Computed values

crystal  space group  method  result
LiAlGe  P4/nmm, no. 129  DFT-r2SCAN  unit cell volume 109.4 Å³; number of atoms in the cell 6
ZrMo$_2$N$_3$  P6$_3$22, no. 182  PET-OMat-S (machine-learned potential)  cell volume V (12 atoms) 129.7 Å³